Computed values

We ran r2SCAN on CuBe2GaTe4 (I-42m) and found that its temperature derivative of the conduction band minimum energy at room temperature without thermal expansion is -0.18 meV/K, its zero-point shift ΔE<sub>CBM</sub> excluding lattice expansion is -31 meV and its phonon-induced CBM shift at room temperature in a fixed cell is -70 meV.